Computed values

When triclinic Au3Sc2P4 in P-1 is calculated with r2SCAN+rVV10, the conventional cell volume is 1500 Å³, the number of formula units Z is 8 and the volume per atom is 20.83 Å³.
When tetragonal RuLaGe3 in I4mm is calculated with r2SCAN meta-GGA, the unit cell volume is 199.4 Å³ and the number of formula units Z is 2.
We ran MACE-MPA-0 (machine-learned potential) on monoclinic Cu3Hg2 in C2/m and found that its unit cell volume (Z = 2) is 160.9 Å³.
When orthorhombic Al3PAs2 in Imm2 is calculated with WC, the volume of the unit cell (Z = 2) is 264.9 Å³ and the volume per atom is 22.08 Å³.
When Ag2AsF8 in C2/m is calculated with rev-vdW-DF2, the unit cell volume is 320.3 Å³ and the number of atoms in the cell is 22.
We ran MACE-MPA-0 (machine-learned potential) on tetragonal ZrTiPb2O6 in P4/mmm and found that its cell volume is 137.8 Å³ and its number of formula units Z is 1.
When rhombohedral Sc2B2AlN5 in R3m is calculated with r2SCAN meta-GGA, the unit cell volume (hexagonal axes, Z = 3) is 250.4 Å³.
We ran r2SCAN+rVV10 on GaSe in C2/m and found that its volume of the unit cell is 199.9 Å³ and its number of atoms in the cell is 8.
We ran DFT (PBEsol) on rhombohedral AlY5Sb6 in R3 and found that its unit cell volume (hexagonal axes) is 1239 Å³, its number of formula units Z is 3 and its volume per atom is 34.42 Å³.
We ran r2SCAN meta-GGA on orthorhombic GaZnNa in Imm2 and found that its conventional cell volume is 238.2 Å³ and its number of formula units Z is 4.
We ran PET-OMat-S (machine-learned potential) on cubic hafnium monosilicide in F-43m and found that its volume of the conventional unit cell (8 atoms) is 222.0 Å³ and its volume per atom is 27.75 Å³.
We ran HSE06 hybrid DFT on tetragonal BeHgS2 in I-42d and found that its unit cell volume (Z = 4) is 306.1 Å³ and its volume per atom is 19.13 Å³.
We ran MACE-MPA-0 (machine-learned potential) on monoclinic Zn2HgO3 in C2 and found that its cell volume (Z = 4) is 341.0 Å³ and its volume per atom is 14.21 Å³.
We ran r2SCAN meta-GGA on trigonal WAlKO5 in P-3m1 and found that its unit cell volume is 236.6 Å³ and its number of formula units Z is 2.
We ran HSE06 hybrid DFT on orthorhombic BaAs2InS4 in I222 and found that its unit cell volume (16 atoms) is 389.8 Å³.
When monoclinic Ta3YN6 in P21/m is calculated with r2SCAN meta-GGA, the cell volume V (Z = 2) is 227.0 Å³.